| Formula | Space group | System | Method | E_vac − E_F [eV] |
|---|---|---|---|---|
| Zr3Cu4Si6(001) slab | I4/mmm | outermost layer Si, subsurface Zr | DFT (r2SCAN) | 4.16 |